Simulation summary

With r2SCAN+U, we obtain for RbLiO (Cmce) a cell volume of 391.7 Å³, a number of formula units Z of 8 and a volume per atom of 16.32 Å³.
Calculations on Ca1 Cu2 Ga3 (P6/mmm, hexagonal) with r2SCAN meta-GGA yield a cell volume (Z = 1) of 99.52 Å³.
Calculations on bcc indium with DFT (PBEsol) yield a cell volume of 52.38 Å³ and a number of atoms in the cell of 2.
With r2SCAN meta-GGA, we obtain for Cr2 Cu3 Pd4 (C2/m, monoclinic) a cell volume (18 atoms) of 247.5 Å³ and a volume per atom of 13.75 Å³.